DFT results

* AgCuMgSiS4 in Pc, (010) surface: the study of adsorption in HSE06 (starting from r²SCAN's structures) ΔE_ads(CO) at the HSE06 level -0.44 eV